At the r2SCAN+rVV10 level, Y2GeAt2 (R-3m) shows a nearest-neighbour bond length d(Y–Ge) of 2.90 angstrom and a nearest-neighbour bond length d(Y–At) of 3.24 angstrom.
According to r2SCAN+rVV10, C3H6BiI2NS2 (C2/c) has an abs(C_Q) for Bi of 228 MHz and a maximum bismuth nuclear quadrupole resonance (NQR) frequency of 37.6 MHz.
At the DFT (r2SCAN) level, Ni2ZnIn2 (Immm) shows a reflectance at 450 nm of 47 %, a reflectance at 550 nm of 51 %, a reflectance at 633 nm of 53 % and a reflectance at 650 nm of 53 %.
According to DFT (r2SCAN), LaNi2In (Pmma) has an E_f of -0.42 eV/atom.